| Formula | Symmetry | System | Method | Average surface energy [J/m²] | Mean direction-averaged surface stress (tensile positive) [N/m] |
|---|---|---|---|---|---|
| (0001)-oriented hexagonal Th₅Bi₃ surface | P6₃/mcm | terminated by 2 Th, with Th₃Bi₃ beneath and, on the other side, Th₃Bi₃-terminated, with 2 Th beneath | r2SCAN+rVV10 | 1.10 | 1.2 |
| (0001)-oriented hexagonal Ti₄AlC₃ surface | P6₃/mmc | Ti-terminated, with C beneath and, on the other side, Al-terminated, with Ti beneath | DFT (r2SCAN) | 2.13 | 1.3 |
| AgAlO2 | P63/mmc | (20-21) surface, ending in O (out of AgO) over Ag (out of AgO), O, Al and AgO and, on the other side, ending in O over O (out of AgO), Al, Ag (out of AgO) and O | DFT (r2SCAN) | 1.26 | 1.8 |